Calculations on Na<sub>4</sub>WO<sub>5</sub> [P-1, triclinic] with r²SCAN yield a net moment per formula unit of 0.00 μB. With r²SCAN, we obtain for Pt2BiSb [P-6m2] a total spin moment of 0.00 μB per formula unit. Calculations on NiMnF<sub>6</sub> [R-3, rhombohedral] with r²SCAN yield a total magnetic moment of 5.00 μB per formula unit. Calculations on CoGaTaS<sub>5</sub> [P6<sub>3</sub>mc, hexagonal] with r2SCAN+rVV10 yield a magnetic moment of 0.00 μB per formula unit.